First-principles data

We ran MACE-MPA-0 (machine-learned potential) on wurtz-stannite HgAg$_2$GeS$_4$ (space group Pmn2$_1$, no. 31) and found that its volume of the conventional unit cell is 383.1 Å³ and its number of formula units Z is 2.
When Sc$_2$SrO$_4$ (space group Cmcm, no. 63) is calculated with PET-OMAD-S+D3(BJ) (machine-learned potential), the cell volume (Z = 4) is 338.7 Å³ and the volume per atom is 12.10 Å³.
When Ca$_3$SrGe$_4$ (space group Cm, no. 8) is calculated with MACE-MPA-0 (machine-learned potential), the unit cell volume (16 atoms) is 416.8 Å³ and the volume per atom is 26.05 Å³.
We ran PET-MAD-S 1.6+D3(BJ) (machine-learned potential) on PbCsSe$_3$ (space group P$\bar{1}$, no. 2) and found that its unit cell volume is 370.0 Å³ and its number of formula units Z is 2.
We ran r2SCAN on Mn$_3$Ba$_3$O$_7$ (space group C2/c, no. 15) and found that its unit cell volume (Z = 4) is 757.6 Å³.
We ran HSE06 on CaSnSe2 (space group P4/mmm) and found that its volume of the unit cell is 107.2 Å³ and its number of atoms in the cell is 4.
When greenockite (CdS) is calculated with PBE+D3(BJ), the volume of the conventional unit cell (4 atoms) is 100.7 Å³.
When CdCs$_2$Br$_4$ (space group Pnma, no. 62) is calculated with r2SCAN+rVV10, the cell volume is 1100 Å³ and the number of atoms in the cell is 28.
We ran LDA on Ga$_2$InN$_3$ (space group P6$_3$/mcm, no. 193) and found that its unit cell volume is 195.8 Å³ and its number of atoms in the cell is 12.
We ran PET-MAD-S 1.6 (machine-learned potential) on HgZn$_3$S$_3$Te (space group Pmm2, no. 25) and found that its conventional cell volume is 184.9 Å³ and its number of atoms in the cell is 8.
We ran SCAN on YTe (space group P$\bar{6}$m2, no. 187) and found that its unit cell volume (Z = 1) is 58.94 Å³ and its volume per atom is 29.47 Å³.
We ran r2SCAN on YZr4N4 (space group I4/m) and found that its unit cell volume (18 atoms) is 252.2 Å³.